{"compound": "YCuO₃", "space_group": "Pbcm", "system": "evaluated at temperature T = 300 K", "method": "r2SCAN meta-GGA", "κL along a [W m⁻¹ K⁻¹]": 8.7, "lattice thermal conductivity along the b axis [W m⁻¹ K⁻¹]": 8.2, "phonon thermal conductivity parallel to c [W m⁻¹ K⁻¹]": 14}